First-principles data

r2SCAN with HSE06 band edges predicts that yttrium molybdate (Y2Mo3O12) (space group Pba2) has a p type limit above valence band of 1.80 eV.
r2SCAN with HSE06 band edges gives Ga4SiO8 (space group C2/m) a p type limit above valence band of 1.96 eV and a n type limit below conduction band of 1.46 eV.
r2SCAN with HSE06 band edges predicts that Sr2Zn2O2SeS (space group P3m1) has a p type limit above valence band of 0.36 eV and a n type limit below conduction band of 0.08 eV.
r2SCAN+rVV10 with HSE06 band edges predicts that CsAgHfTe3 (space group P21/m) (remark: only lower bounds) has a p type limit above valence band of -0.78 eV and a n type limit below conduction band of -0.12 eV.